Computed values

Task: estimate the r2SCAN+rVV10 result for C13H12O3 (P2_1, No. 4).
Answer: band-gap shift per unit pressure -100 meV/GPa, calculated band gap volume deformation potential 1.15 eV, calculated volume deformation potential of the minimum direct band gap 0.87 eV and bulk modulus under hydrostatic loading 11.4 GPa

Q: What does r²SCAN give for Fe3Ge2Zr (Pmmn, No. 59)?
A: The D_calc is 7.61 g/cm³, the signed distance to the hull of all other phases (positive above) is 55 meV atom⁻¹, the crystal binding energy relative to isolated atoms is 4.87 eV per atom and the DOS(EF) is 0.50 per eV per atom.

Q: What does r²SCAN give for CrPd3S4 (P-43m, No. 215)?
A: The Pd 4d partial density of states at the Fermi level per eV per Pd atom is 0.71, the Cr 3d partial density of states at the Fermi level per eV per Cr atom is 0.44 and the S 3p partial density of states at the Fermi level per eV per S atom is 0.59.

Q: What does r²SCAN give for AuNi2Pt (P4/nmm, No. 129)?
A: The interband contribution to ε2 at 3 eV is 11 and the interband contribution to ε2 at 5 eV is 5.5.

Q: What does r2SCAN+rVV10 give for the (001) facet of BrNdRu (C2/m, No. 12)?
A: The workfunction is 4.72 eV.

Task: estimate the r2SCAN+rVV10 result for cubic Ta(110)/monoclinic As2Te3(201).
Answer: shortest interatomic distance across the interface 2.52 Å and interface dipole Δ 0.48 eV

Task: estimate the r2SCAN with HSE06 band edges result for W_{Ta} in O8RhSr4Ta (Cmmm, No. 65).
Answer: number of unpaired spins in charge state +1 0.00, number of unpaired spins in charge state 0 1 and number of unpaired spins in charge state -1 2

Q: What does GGA-PBEsol give for the (101) facet of CoTi3Zn2 (P4/mmm, No. 123) (11.5 Å film)?
A: The net magnetization is 0.11 Bohr magnetons per atom.